Calculated properties

With DFT-r2SCAN, we obtain for tetragonal LaMoOP (No. 129) a permittivity at 633 nm (ε1) of 13 and a permittivity at 633 nm (ε2) of 15.
With DFT-PBEsol, we obtain for monoclinic Bi₄CeLaLi₆ (No. 12) a magnetic moment of 0.1 μB per atom.
Calculations on monoclinic GaO₄VZn (No. 12) with r2SCAN+U yield a formation energy of -2.2 eV per atom.
Calculations on orthorhombic BaFe₂NdO₅ (No. 51) with r2SCAN+U and PBEsol+U yield a strongest infrared line of 296 cm-1, a strongest infrared line's intensity of 1735 km/mol, a total infrared intensity of 7408 km/mol and a highest polar longitudinal frequency of 686 cm-1.